Computed values

CeGa$_8$K (Cmmm) by DFT-r2SCAN → density 5.95 g/cm³, energy above competing phases -19 meV/atom, cohesive energy 3.12 eV/atom, states at Fermi level 0.22 per eV per atom
Ca$_4$MnSe$_5$ (R$\bar{3}$m) by r²SCAN+rVV10 → density 4.13 g/cm³, energy above competing phases 27 meV/atom, cohesive energy 4.61 eV/atom
Al$_2$PtY (Cmcm) by DFT-r2SCAN → density 7.38 g/cm³, energy above competing phases -28 meV/atom, cohesive energy 5.33 eV/atom, states at Fermi level 0.33 per eV per atom
alpha-CoI$_2$ (P$\bar{3}$m1) by r²SCAN+rVV10 → density 5.67 g/cm³, cohesive energy 2.88 eV/atom [measured: density 5.68 g/cm³ (288 to 298 K), cohesive energy 2.52 eV per atom (heats of formation)]
Ca$_2$SSe (P4/mmm) by DFT-PBEsol → density 3.321 g/cm³, mean distance to the nearest neighbour 2.881 Å, mean distance from S to its 6 nearest neighbours 2.881 Å, mean distance from Se to its 6 nearest neighbours 2.881 Å
F$_2$O$_4$Pb$_2$S (C2/c) by DFT-r2SCAN → density 6.98 g/cm³, energy above competing phases -5 meV/atom, cohesive energy 4.33 eV/atom [measured: density 6.96 g/cm³ (grandreefite, single crystal, calculated from X-ray cell)]
Li2TiSiO5 (P-1), no spin by r²SCAN+U → density 2.96 g/cm³
Sr2ThTiO6 (P21/c) by DFT-r2SCAN → density 6.36 g/cm³, energy above competing phases 125 meV/atom, cohesive energy 6.60 eV/atom
La$_2$Ni$_3$Rh (R$\bar{3}$m) by DFT-PBE → density 8.94 g/cm³, energy above competing phases 17 meV/atom, cohesive energy 5.18 eV/atom, states at Fermi level 0.77 per eV per atom
Sr4MnO5 (P21/m) by r²SCAN+U → density 5.07 g/cm³, energy above competing phases 68 meV/atom
Li4MgN2 (R3m) by DFT-r2SCAN → density 2.06 g/cm³, energy above competing phases 16 meV/atom, cohesive energy 3.09 eV/atom
As$_3$Ca$_4$K (P4/mmm) by r²SCAN+rVV10 → density 2.60 g/cm³, cohesive energy 3.43 eV/atom
Ag$_3$Cs$_3$F$_{13}$ (P1) by DFT-r2SCAN → density 4.30 g/cm³, energy above competing phases 20 meV/atom, cohesive energy 2.98 eV/atom
Ge$_6$Ni$_7$Ti$_6$ (Cm), NSP calculation by DFT-PBE → density 6.75 g/cm³, cohesive energy 5.23 eV/atom, states at Fermi level 0.16 per eV per atom
CCsFO$_3$Pb (P$\bar{6}$m2) by DFT-r2SCAN → density 5.50 g/cm³, energy above competing phases -35 meV/atom, cohesive energy 4.86 eV/atom
Br$_6$CoTh (R3) by r²SCAN+U → density 4.66 g/cm³, energy above competing phases 38 meV/atom